| Formula | Space group | Method | Result |
|---|---|---|---|
| NiGe | Pmmn, #59 | BEEF-vdW | unit cell volume 54.17 Å³; number of formula units Z 2; volume per atom 13.54 Å³ |
| Cd5SeTe4 | Imm2 | SCAN+rVV10 | unit cell volume (20 atoms) 661.8 Å³ |
| In2WO7 | P-1, #2 | r2SCAN+rVV10 | cell volume (80 atoms) 996.8 Å³ |
| CoPdSn4 | R-3m, #166 | DFT (r2SCAN) | cell volume (hexagonal axes, Z = 3) 376.4 Å³; volume per atom 20.91 Å³ |
| YAcO2Cl2 | Pmc21, #26 | DFT (r2SCAN) | volume of the conventional unit cell (Z = 2) 234.7 Å³ |
| VTi3Si2Ge2 | Pmmm, #47 | MACE-MPA-0 (machine-learned potential) | unit-cell volume 119.9 Å³; number of formula units Z 1; volume per atom 14.99 Å³ |
| Ti2NbCu12 | I4/m | DFT (r2SCAN) | unit cell volume 375.0 Å³; number of formula units Z 2 |
| U4ON3 | Pm-3m | DFT (r2SCAN) | conventional cell volume 116.0 Å³; number of formula units Z 1; volume per atom 14.50 Å³ |